First-principles data

| compound | symmetry | method | unit-cell volume (hexagonal axes) [Å³] | number of formula units Z |
|---|---|---|---|---|
| NaLiSc2O4 | R-3m | DFT-r2SCAN | 261.1 | 3 |